With DFT-r2SCAN, we obtain for CaAg4Zn2Al [R-3m] an optical absorption per unit volume of a small spherical particle in water between 400 and 700 nm of 18 μm²/μm³ and an optical absorption per unit volume of a small spherical particle in water between 700 and 1350 nm of 2.5 μm²/μm³.

Calculations on BaCu3Sb2 [C2/m] with DFT-r2SCAN yield an optical absorption per unit volume of a small spherical particle in water between 400 and 700 nm of 14 μm²/μm³ and an optical absorption per unit volume of a small spherical particle in water between 700 and 1350 nm of 7.2 μm²/μm³.

With r2SCAN+U, we obtain for GdCu3Mn4O12 [Im-3] an optical absorption per unit volume of a small spherical particle in water between 400 and 700 nm of 7.4 μm²/μm³ and an optical absorption per unit volume of a small spherical particle in water between 700 and 1350 nm of 3.6 μm²/μm³.

With DFT-r2SCAN, we obtain for Sc4CO3 [Pm-3m] an optical absorption per unit volume of a small spherical particle in water between 400 and 700 nm of 36 μm²/μm³ and an optical absorption per unit volume of a small spherical particle in water between 700 and 1350 nm of 13 μm²/μm³.

Calculations on NiPS [P2_13] with DFT-r2SCAN yield an optical absorption per unit volume of a small spherical particle in water between 400 and 700 nm of 9.9 μm²/μm³ and an optical absorption per unit volume of a small spherical particle in water between 700 and 1350 nm of 7.3 μm²/μm³.

With r2SCAN+rVV10, we obtain for La2Sc2CBi2 [I4/mmm] an optical absorption per unit volume of a small spherical particle in water between 400 and 700 nm of 12 μm²/μm³ and an optical absorption per unit volume of a small spherical particle in water between 700 and 1350 nm of 8.9 μm²/μm³.

Calculations on Ti2CoGe2 [C2/m] with DFT-r2SCAN yield an optical absorption per unit volume of a small spherical particle in water between 400 and 700 nm of 14 μm²/μm³ and an optical absorption per unit volume of a small spherical particle in water between 700 and 1350 nm of 4.7 μm²/μm³.

Calculations on TiTaMo2 [Fm-3m] with DFT-r2SCAN yield an optical absorption per unit volume of a small spherical particle in water between 400 and 700 nm of 13 μm²/μm³ and an optical absorption per unit volume of a small spherical particle in water between 700 and 1350 nm of 4.2 μm²/μm³.